C8H12N2O4S2Zn (space group P21)
functional: r2SCAN+rVV10
mean net atomic charge of N from Bader analysis: -1.12 e
mean net atomic charge of H from Bader analysis: 0.14 e
mean net atomic charge of Zn from Bader analysis: 1.32 e
mean net atomic charge of C from Bader analysis: 0.54 e
mean net atomic charge of O from Bader analysis: -1.27 e
mean net atomic charge of S from Bader analysis: -0.01 e

TlPb2LaS4 (space group P2/m)
functional: DFT-HSE06
theoretical E_gap: 1.19 eV

monoclinic Bi2Se3O10 (space group C2/c), substitutional Sn on the Bi site (Sn_Bi)
functional: r2SCAN, against HSE06's band edges
E_C − E_D: 2.53 eV
acceptor charge transition level referenced to the VBM: 2.46 eV
trap depth of the deepest defect level, relative to the nearest band edge: 2.46 eV
defect PL peak position: 1.43 eV
classical capture barrier: 0.40 eV

cubic NiTiSb (space group F-43m)
functional: DFT-r2SCAN
largest local spin moment inside an integration sphere: 0.46 Bohr magnetons

K5NaCl6 (space group C2/m)
functional: r2SCAN+rVV10
energy above the convex hull: 14 meV/atom
atomisation energy per atom: 3.39 eV per atom
crystal density: 2.07 g/cm3

monoclinic In2Ag2SiS6 (space group Cc)
functional: DFT-r2SCAN
refractive index for light polarized along the b axis: 2.374
refractive index for light polarized at θ = 63° from z and φ = 0° from x: 2.431
refractive index for light polarized at θ = 27° from z and φ = 180° from x: 2.448

rhombohedral VTi2ScO6 (space group R3), R3 site ordering, fraction of unlike pairs = 88%
functional: mBEEF
net magnetization: 0.40 Bohr magnetons per atom

monoclinic Ti3Nb2HfC6 (space group C2/m), neutral C vacancy (V_C) (site 2 of 2), pure-element reservoirs, 36-atom supercell
functional: DFT-r2SCAN
formation energy: 0.81 eV

tetragonal Sn2ZnCuAs4 (space group I-4)
functional: r2SCAN+rVV10
unscreened plasma frequency: 3.65 eV
rms electron group velocity at E_F: 6.13 ×10⁵ m/s
ρλ: 23.8 ×10⁻¹⁶ Ω m²
lowest Drude plasma frequency: 3.56 eV
ω_p,max: 3.69 eV
ρ_0λ along the best axis: 23.4 ×10⁻¹⁶ Ω m²

monoclinic Hg3TeSe2 (space group Cc)
functional: Boltzmann equation in r2SCAN+rVV10
average relative linewidth ⟨Γ/ω⟩ at 300 K from the r2SCAN phonon Boltzmann equation: 22.06 %

LiBiPt2O4 (space group P4/nmm)
functional: r2SCAN shifted to the HSE06 gap
theoretical E_onset − E_g: 0.81 eV
optical absorption edge at 10 μm⁻¹ (direct transitions only): 2.42 eV
direct absorption coefficient at 589 nm: 2.0 per μm
ideal solar cell efficiency η (thickness L = 0.5 μm, direct absorption): 11.1 %

Cs2GeF2Cl4 (space group I4/mmm), at 2 GPa
functional: HSE06+BSE
binding energy of the lowest zero-momentum exciton: 1.502 eV
optical gap (lowest bright exciton): 3.447 eV
real part of the complex refractive index at 589 nm with excitonic effects: 1.771

a-Bi20.6W12.1O67.3
functional: r2SCAN+rVV10
remark: a learned potential made the glass
mass per unit volume: 7.712 g/cm3
Young's modulus E: 43.273 GPa
mean cation coordination number: 5.438
average bond length: 2.149 Å
E_form: -1.826 eV per atom

tetragonal PtIr5 (space group P4/mmm)
functional: PET-OMAD-S (machine-learned potential)
E_f: 0.02 eV per atom

triclinic Al(C4O4)(OH)·3H2O (space group P-1)
functional: r2SCAN+rVV10
electron occupation of the 3p subshell per aluminum atom: 0.7
Al 3p-band center vs. VBM (occupied states): -6.23 eV
electron occupation of the 1s subshell per hydrogen atom: 0.4
H 1s-band center vs. VBM (occupied states): -8.00 eV
electron occupation of the 2p subshell per carbon atom: 2.2
C 2p-band center vs. VBM (occupied states): -5.95 eV

monoclinic Zr2Sc3N4 (space group C2/m)
functional: DFT-r2SCAN
electric field gradient V_zz at Zr: -6.64 ×10²¹ V/m²
zirconium electric field gradient (EFG) asymmetry parameter: 0.03
size of the Zr NMR quadrupolar coupling C_Q: 28.3 MHz
highest-frequency Zr NQR line: 8.48 MHz